Simulation summary

compound  space group  experimental value  functional  formation energy [eV/atom]
CoP2 (cobalt diphosphide)  #14  -  r2SCAN  -0.5
YGaN2  #156  -  PET-OMat-S (machine-learned potential)  -0.9
ScSiB3O8  #33  -  r2SCAN  -2.9
Hf2Si (dihafnium silicide)  #140  formation enthalpy -188.3 kJ/mol  PBEsol  -0.8
ScNbSn  #194  -  r2SCAN  -0.4
Pd2AuAgSn  #156  -  PET-MAD-S 1.6 (machine-learned potential)  -0.2
AuCd  #147  AuCd (phase not stated): formation enthalpy -9.28 kcal/mol (298.15 K)  r2SCAN  -0.2
BaCeN2  #129  -  r2SCAN  -1.3